Crystal; Space group; System; Functional; Calculated E_g [eV]
BaIn2Ge2; No. 164; -; hybrid DFT (HSE06); 0.00
SnPtS4; No. 74; in the unit cell of SnPtSe4; GW (G₀W₀@r2SCAN); 1.85
Cs2TlTiOF5; No. 107; -; hybrid DFT (HSE06); 5.08
MoRu3; No. 194; -; DFT (r2SCAN); 0.00